Computed values

At the PET-OMat-S (machine-learned potential) level, Mg2CoZn2Ag (C2/m) shows a lowest q = 0 optical phonon frequency ν_opt (minus sign if imaginary) of 57.91 cm⁻¹.
According to r2SCAN+rVV10 with HSE06 band edges, sulfur incorporated on the oxygen sublattice (S_O) in ZnC₆H₂O₄N₂·2H₂O (No. 2) (chemical potentials from equilibrium with the compound's decomposition products, position 2i, (x, y, z) = (0.34, 0.63, 0.32)) has a formation energy (charge +1, Fermi level at VBM) of 0.00 eV and a formation energy (charge 0, Fermi level at VBM) of 1.14 eV.
According to r2SCAN, Sc3Co8Ga (R3m) has a Vzz at the Ga nucleus of -0.46 ×10²¹ V/m², a Ga quadrupolar asymmetry parameter ηQ of 0.00, a magnitude of the Ga quadrupole coupling constant of 1.91 MHz and a highest-frequency Ga NQR line of 0.957 MHz.
According to r2SCAN, FeRhPd₂Pt₂ (No. 26) has a D(EF) with spin-orbit interaction of 0.81 per eV per atom.
At the LDA level, AlSnTe₃ (No. 162) (+1% (0001) biaxial strain) shows a lowest q = 0 optical phonon frequency ν_opt (minus sign if imaginary) of 31.06 cm⁻¹.
According to r2SCAN, Y5Sc3Se8 (R-3m) has a reflectance (λ = 450 nm) of 13 %, a reflectance (λ = 550 nm) of 50 %, a reflectance (λ = 633 nm) of 71 % and a reflectance (λ = 650 nm) of 73 %.
At the r2SCAN level, dolomite-type BaTi(BO3)2 (R-3) shows a me* (DOS) of 4.6 m_e, an effective density of states at the conduction band edge at room temperature of 2.4e+20 cm^-3, a splitting between the lowest and second-lowest conduction bands of 0.25 eV, a valence-band hole effective mass of 2.4 m_e, a hole DOS effective mass of 3.2 m_e and a 300 K effective density of valence-band states NV of 1.4e+20 cm^-3.
According to r2SCAN+SOC, Fe₂Ir₉Cu (No. 123) has a magnetocrystalline anisotropy constant of 3.72 MJ/m³ and a MAE of 1.9 meV per magnetic atom.
According to r2SCAN, K₂PtH₄ (No. 136) has an average Bader charge of K of 0.82 e, an average Bader charge of Pt of -0.25 e and an average Bader charge of H of -0.35 e.
According to PBEsol, Co4Ni2Al3In3 (I4/mmm) has an E_mix (ref. Co₂NiAl₃ and Co₂NiIn₃, both P4/mmm) of 79.30 meV atom⁻¹, a Poisson's ratio (Hill) of 0.348, a longitudinal wave speed cL in a polycrystal of 5.377 km/s, a transverse acoustic velocity vT in polycrystalline form of 2.598 km/s and a θD from the mean sound velocity of 368.3 K.
At the r2SCAN+U level, Ba₃SrFe₂O₉ (No. 164) shows an effective mass of electrons of 3.10 m_e.
According to r2SCAN, a (101) slab of LuCu₂O₄ (No. 88) (top layer O, then LuO and, on the other side, top layer O, then O and 3 Cu) has a mean surface energy γ of 1.60 J/m2 and a mean tensile surface stress τ (in-plane average) of 1.1 N/m.
According to PBEsol+SOC, MnPtS₄ (No. 2) has a max. atomic spin moment ms of 2.894 μ_B and a largest single-atom μ_orb (magnitude) of 0.004 μ_B.
At the r2SCAN level, ZrTaSi (No. 62) shows an average interband dielectric loss factor ε″ over the 800–2500 nm band of 34.
At the r2SCAN level, La₃Pt₄Zn₇ (No. 12) shows a shear modulus G of 24 GPa and a tensile modulus of 67 GPa.
According to r2SCAN, SrCaZnSi₃ (No. 69) has a shear modulus G of 47.2 GPa, a tensile modulus of 114 GPa, a Poisson's ratio σ of 0.21, a density of 3.49 g cm⁻³, a bulk modulus (K) of 61.3 GPa and an elastic anisotropy (universal index) of 0.31.
According to r2SCAN+rVV10, K₃ZnBr₅ (No. 140) has a Vzz at the Zn nucleus of -1.20 ×10²¹ V/m², a Zn quadrupolar asymmetry parameter ηQ of 0.00, a magnitude of the Zn quadrupole coupling constant of 3.53 MHz and a highest-frequency Zn NQR line of 1.06 MHz.
At the HSE06 level, a (010) slab of K₂AgAuS₂ (No. 12) (film 9.5 angstroms in thickness) shows a VBM depth below vacuum of 5.03 eV.
At the BEEF-vdW level, the neutral strontium self-interstitial (Srᵢ) in Sr₂Pt₄NiGe₃ (No. 115) (30-atom supercell) shows an average DOS within approximately ±0.4 eV of the Fermi level of 0.500 states/eV per atom.
At the r2SCAN level, Li₂CeSnS₄ (No. 10) shows a magnetisation μ0M of 0.052 T and a spin polarisation at the Fermi level of 66 %.
At the r2SCAN level, Cr₃GeN (No. 63) shows an occupation n_3d per Cr atom of 4.9, a centroid of the occupied Cr 3d PDOS (EF = 0) of -2.46 eV, an occupation n_4s per Ge atom of 1.4, a centroid of the occupied Ge 4s PDOS (EF = 0) of -9.62 eV, an occupation n_4p per Ge atom of 3.1 and a centroid of the occupied Ge 4p PDOS (EF = 0) of -3.79 eV.
At the r2SCAN+rVV10 level, LiAc₆Si₂S₁₄ (No. 143) shows a minimum Si–S interatomic distance of 2.10 Å, a minimum Li–S interatomic distance of 2.68 Å and a minimum Ac–S interatomic distance of 2.95 Å.
At the r2SCAN level, a (201̄) slab of YSc₂ (No. 12) (top layer Y, then 2 Sc) shows an E_vac − EF of 3.62 eV.
At the MACE-MPA-0 (machine-learned potential) level, CoAu₂PdIn (No. 156) shows a lowest q = 0 optical phonon frequency ν_opt (minus sign if imaginary) of 32.69 cm⁻¹.